First-principles data

- tetragonal Zr4Mg3N7 (space group I4/mmm): r²SCAN+rVV10, for the best-conducting or the mean polarisation Epl of the lowest plasmon mode (best-conducting or average polarization) 1.60 eV